{"compound": "P6_3/mmc RhTe(10-11)/Pnma SnS(100)", "method": "r²SCAN+rVV10 with HSE06 band edges", "remark": "this method failed a lab check: a barrier's change between two metals on one substrate", "barrier height ΦBp [eV]": 0.71}
{"compound": "crystalline MoVN2 on amorphous ZrO2", "method": "r²SCAN with HSE06 band edges", "remark": "a learned potential made the glass; doubtful", "barrier height ΦBp [eV]": 4.144}
{"compound": "crystalline TiZrN2/a-Al2O3, with 4.5 interfacial O atoms per nm²", "method": "r²SCAN with HSE06 band edges", "remark": "a learned potential made the glass; doubtful", "barrier height ΦBp [eV]": 3.387}
{"compound": "W3Al/a-Al2O3", "method": "r²SCAN with HSE06 band edges", "remark": "a learned potential made the glass; doubtful", "barrier height ΦBp [eV]": 4.55}
{"compound": "P6_3/mmc Nb4AlC3(0001)/P4/nmm Bi2OS2(001)", "method": "r²SCAN+rVV10 with HSE06 band edges", "remark": "this method failed a lab check: a barrier's change between two metals on one substrate", "barrier height ΦBp [eV]": 1.29}
{"compound": "Ca3Co on amorphous HfO2", "method": "r²SCAN with HSE06 band edges", "remark": "a learned potential made the glass; doubtful", "barrier height ΦBp [eV]": 4.567}
{"compound": "amorphous SnTiO4 on GaN", "method": "r²SCAN with hybrid band edges", "remark": "a learned potential made the glass", "valence-band offset ΔEv (barrier for holes) [eV]": 1.157}
{"compound": "Fm-3m Pt(111)/R-3m TlBiS2(0001)", "method": "r²SCAN+rVV10 with HSE06 band edges", "remark": "this method failed a lab check: a barrier's change between two metals on one substrate", "barrier height ΦBp [eV]": 0.410}